| Crystal | Symmetry | Functional | Remark | Result |
|---|---|---|---|---|
| A-site-ordered perovskite CaCu3Cr4O12 | - | r2SCAN+U | - | elastic stiffness constant C11 393 GPa; elastic stiffness constant C12 140 GPa; elastic stiffness constant C44 111 GPa |
| TaNiRuPt | Pmmm | r2SCAN | - | elastic stiffness constant C11 416 GPa; elastic stiffness constant C12 233 GPa; elastic stiffness constant C13 200 GPa; elastic stiffness constant C22 395 GPa; elastic stiffness constant C23 184 GPa; elastic stiffness constant C33 418 GPa |
| Ba2BeP2 | Ibam, orthorhombic | r2SCAN+rVV10 | - | elastic stiffness constant C11 81.2 GPa; elastic stiffness constant C12 24.0 GPa; elastic stiffness constant C13 21.0 GPa; elastic stiffness constant C22 89.5 GPa; elastic stiffness constant C23 16.0 GPa; elastic stiffness constant C33 109 GPa |
| CaPtSn2 | Cmcm, orthorhombic | r2SCAN | - | elastic stiffness constant C44 17.0 GPa; elastic stiffness constant C55 56.2 GPa; elastic stiffness constant C66 28.0 GPa |
| CoRhAsO6 | P-31c | r2SCAN+U | - | elastic stiffness constant C11 362 GPa; elastic stiffness constant C12 146 GPa; elastic stiffness constant C13 90.0 GPa; elastic stiffness constant C33 177 GPa; elastic stiffness constant C44 70.2 GPa; elastic stiffness constant C15 -7.5 GPa |
| Na2HP3O9 | P-1 | r2SCAN | - | elastic stiffness constant C44 13.4 GPa; elastic stiffness constant C55 12.8 GPa; elastic stiffness constant C66 19.2 GPa; elastic stiffness constant C14 2.8 GPa; elastic stiffness constant C15 -5.1 GPa; elastic stiffness constant C16 3.8 GPa |
| Sc2Mg3Ni2 | Cmmm | r2SCAN | - | elastic stiffness constant C44 37.2 GPa; elastic stiffness constant C55 49.6 GPa; elastic stiffness constant C66 56.5 GPa |
| CrP2 | C2/m, monoclinic | r2SCAN | - | elastic stiffness constant C44 160 GPa; elastic stiffness constant C55 160 GPa; elastic stiffness constant C66 135 GPa; elastic stiffness constant C15 3.5 GPa; elastic stiffness constant C25 1.6 GPa; elastic stiffness constant C35 -2.7 GPa |
| IrAsP | P21/c, monoclinic | r2SCAN | - | elastic stiffness constant C44 114 GPa; elastic stiffness constant C55 109 GPa; elastic stiffness constant C66 132 GPa; elastic stiffness constant C15 18.1 GPa; elastic stiffness constant C25 -22.0 GPa; elastic stiffness constant C35 -29.0 GPa |
| Ag2NiGaF7 | Imma, orthorhombic | r2SCAN+U | - | elastic stiffness constant C44 36.1 GPa; elastic stiffness constant C55 26.4 GPa; elastic stiffness constant C66 17.7 GPa |
| Mg2Pd | I4/mcm | r2SCAN | - | elastic stiffness constant C11 98.3 GPa; elastic stiffness constant C12 66.0 GPa; elastic stiffness constant C13 32.9 GPa; elastic stiffness constant C33 141 GPa; elastic stiffness constant C44 28.6 GPa; elastic stiffness constant C66 42.7 GPa |
| Sr2SiF8 | C2/m, monoclinic | r2SCAN | elastically unstable | elastic stiffness constant C46 10.7 GPa |